Formula	Space group	System	Functional	Result	experiment
As2 Co2 Lu1	I4/mmm	-	PBEsol+DMFT	linear specific heat coefficient γ 31.690 mJ/(mol K²)	-
Sb3 Ti5	Pnma	-	r2SCAN	E above hull 0.0 meV per atom; cohesive energy E_c 4.44 eV/atom; D(E_F) 0.70 per eV per atom; unrenormalised electronic heat capacity coefficient 13.28 mJ/(mol K²); mass per unit volume 6.56 g/cm^3; SOC-corrected formation energy -0.561 eV/atom	-
Cu1 La4 Rh1	P21/m	-	r2SCAN	E above hull 43 meV per atom; cohesive energy E_c 4.51 eV/atom; D(E_F) 0.94 per eV per atom; unrenormalised electronic heat capacity coefficient 13.26 mJ/(mol K²); mass per unit volume 6.70 g/cm^3	-
F6 Sc1 Y1	P21/m	-	PET-MAD, harmonic, at constant volume, on a structure that the potential relaxed and DFT didn't	harmonic heat capacity at 298 K by a learned potential 168.0 J/(mol K)	-
C4 Cr3 Nb1	Pm-3m	-2% (001) biaxial strain	PBEsol+DMFT	linear specific heat coefficient γ 31.800 mJ/(mol K²)	-
As2 Fe1 U1	P4/nmm	-	r2SCAN	E above hull 0.0 meV per atom; cohesive energy E_c 4.66 eV/atom; D(E_F) 0.23 per eV per atom; unrenormalised electronic heat capacity coefficient 2.12 mJ/(mol K²); mass per unit volume 9.78 g/cm^3; SOC-corrected formation energy -0.699 eV/atom	-
Lu2 O7 Ta2	Fd-3m	-	r2SCAN	E above hull 126 meV per atom; cohesive energy E_c 7.34 eV/atom; D(E_F) 0.09 per eV per atom; unrenormalised electronic heat capacity coefficient 2.3 mJ/(mol K²); mass per unit volume 10.48 g/cm^3; SOC-corrected formation energy -3.298 eV/atom	-
Ba1 Ni2 Sb1 Sn1	P4/nmm	-	r2SCAN	E above hull 108 meV per atom; cohesive energy E_c 3.92 eV/atom; D(E_F) 0.60 per eV per atom; unrenormalised electronic heat capacity coefficient 7.05 mJ/(mol K²); mass per unit volume 7.52 g/cm^3; SOC-corrected formation energy -0.493 eV/atom	-
FeBr3	R-3	-	r2SCAN+U+rVV10	vibrational entropy at 50 K 26.0 J/(mol K); vibrational entropy at 100 K 66.8 J/(mol K); vibrational entropy at 200 K 125.2 J/(mol K); vibrational entropy at 298 K 162.8 J/(mol K); vibrational entropy at 600 K 230.8 J/(mol K); vibrational entropy at 1000 K 281.6 J/(mol K)	standard entropy 173.6 J/(mol K) (298 K)
CoCu6	R-3	-	PBEsol+DMFT	linear specific heat coefficient γ 34.391 mJ/(mol K²)	-
Mo1 Pd10 V1	C2/m	-	PBEsol+DMFT	linear specific heat coefficient γ 45.24 mJ/(mol K²)	-
RhPtAl2	Pmmm	-	PBEsol+DMFT	linear specific heat coefficient γ 2.648 mJ/(mol K²)	-
Al4 Co3 Pt1	R3	-	PBEsol+DMFT	linear specific heat coefficient γ 24.096 mJ/(mol K²)	-
O5 V1 Y2	C2/c	-	r2SCAN+U	C_v(50 K) 24.0 J/(mol K); C_v(100 K) 68.0 J/(mol K); C_v(200 K) 126.4 J/(mol K); C_v(298 K) 155.2 J/(mol K); C_v(600 K) 185.6 J/(mol K); C_v(1000 K) 194.4 J/(mol K)	-
Al3 Ti1 Zr2	P63/mmc	-	PBEsol+DMFT	linear specific heat coefficient γ 18.894 mJ/(mol K²)	-
Au7 Ba2 Bi1	P-4m2	-	r2SCAN	E above hull 61 meV per atom; cohesive energy E_c 3.55 eV/atom; D(E_F) 0.29 per eV per atom; unrenormalised electronic heat capacity coefficient 6.7 mJ/(mol K²); mass per unit volume 12.24 g/cm^3; SOC-corrected formation energy -0.494 eV/atom	-
Cs2 Np1 Pa1 Se6	Fm-3m	-	r2SCAN+rVV10	E above hull 46 meV per atom; cohesive energy E_c 4.47 eV/atom; D(E_F) 0.63 per eV per atom; unrenormalised electronic heat capacity coefficient 14.8 mJ/(mol K²); mass per unit volume 6.02 g/cm^3; SOC-corrected formation energy -1.525 eV/atom	-
Np1 P4 S12	I41/a	-	r2SCAN	vibrational entropy at 50 K 66 J/(mol K); vibrational entropy at 100 K 170 J/(mol K); vibrational entropy at 200 K 345 J/(mol K); vibrational entropy at 298 K 478 J/(mol K); vibrational entropy at 600 K 745 J/(mol K); vibrational entropy at 1000 K 955 J/(mol K)	-
MnPtGe	Pnma	-	r2SCAN	E above hull 21 meV per atom; cohesive energy E_c 4.75 eV/atom; D(E_F) 0.29 per eV per atom; unrenormalised electronic heat capacity coefficient 2.07 mJ/(mol K²); mass per unit volume 11.04 g/cm^3; SOC-corrected formation energy -0.472 eV/atom	-
CrH2C4PO4	Cmce	-	r2SCAN+rVV10	C_v(50 K) 49 J/(mol K); C_v(100 K) 88 J/(mol K); C_v(200 K) 145 J/(mol K); C_v(298 K) 184 J/(mol K); C_v(600 K) 235 J/(mol K); C_v(1000 K) 264 J/(mol K)	-
Ag3 Sc4 Zn2	C2/m	-	r2SCAN	E above hull 92 meV per atom; cohesive energy E_c 3.32 eV/atom; D(E_F) 0.61 per eV per atom; unrenormalised electronic heat capacity coefficient 13.05 mJ/(mol K²); mass per unit volume 6.18 g/cm^3	-
Ag15 Pt1	P-6m2	-	r2SCAN	E above hull 7 meV per atom; cohesive energy E_c 3.05 eV/atom; D(E_F) 0.28 per eV per atom; unrenormalised electronic heat capacity coefficient 10.6 mJ/(mol K²); mass per unit volume 10.98 g/cm^3; SOC-corrected formation energy -0.002 eV/atom	-
O4 Ti1 V1	Cmmm	-	PBEsol+DMFT	linear specific heat coefficient γ 59.034 mJ/(mol K²)	-
Ge1 Te2 Y3	C2/m	-	r2SCAN+rVV10	E above hull 0.0 meV per atom; cohesive energy E_c 5.21 eV/atom; D(E_F) 0.33 per eV per atom; unrenormalised electronic heat capacity coefficient 4.68 mJ/(mol K²); mass per unit volume 5.90 g/cm^3; SOC-corrected formation energy -1.521 eV/atom	-
Cr1 Fe2 N1 Zn1	P4/mmm	-	PBEsol+DMFT	linear specific heat coefficient γ 79.65 mJ/(mol K²)	-
Bi1 In9 Mg2	P4/mmm	-	r2SCAN	cohesive energy E_c 2.29 eV/atom; D(E_F) 0.40 per eV per atom; unrenormalised electronic heat capacity coefficient 11.4 mJ/(mol K²); mass per unit volume 6.98 g/cm^3; SOC-corrected formation energy -0.018 eV/atom	-
solid Pd7Ga3	-	-	r2SCAN	relative formation volume ΔV_f/V_elements -9.57 %; enthalpy of formation from the elements -580 kJ/mol; ΔE vs. competing phases 1.4 kJ/mol; Young's modulus of elasticity 148 GPa; K 166 GPa; shear modulus 55 GPa	-
Zr3PdN	Cmcm	-	r2SCAN	E above hull 0.0 meV per atom; cohesive energy E_c 6.34 eV/atom; D(E_F) 0.51 per eV per atom; unrenormalised electronic heat capacity coefficient 6.00 mJ/(mol K²); mass per unit volume 7.64 g/cm^3	-
Ga2TiO5	C2/c	-	r2SCAN	C_v(50 K) 17.6 J/(mol K); C_v(100 K) 54.4 J/(mol K); C_v(200 K) 115.2 J/(mol K); C_v(298 K) 148.8 J/(mol K); C_v(600 K) 184.0 J/(mol K); C_v(1000 K) 193.6 J/(mol K)	-
Mn2 S4 Zn1	Fd-3m	-	r2SCAN	vibrational entropy at 50 K 16.1 J/(mol K); vibrational entropy at 100 K 60.2 J/(mol K); vibrational entropy at 200 K 144.9 J/(mol K); vibrational entropy at 298 K 205.8 J/(mol K); vibrational entropy at 600 K 322.0 J/(mol K); vibrational entropy at 1000 K 410.2 J/(mol K)	-
Al1 Ge7 Zr4	I-4m2	-	r2SCAN	E above hull 0.0 meV per atom; cohesive energy E_c 5.10 eV/atom; D(E_F) 0.19 per eV per atom; unrenormalised electronic heat capacity coefficient 5.4 mJ/(mol K²); mass per unit volume 6.87 g/cm^3	-
H3 N1 O6 Sr2	P-62m	-	r2SCAN	C_v(50 K) 46 J/(mol K); C_v(100 K) 102 J/(mol K); C_v(200 K) 163 J/(mol K); C_v(298 K) 197 J/(mol K); C_v(600 K) 244 J/(mol K); C_v(1000 K) 264 J/(mol K)	-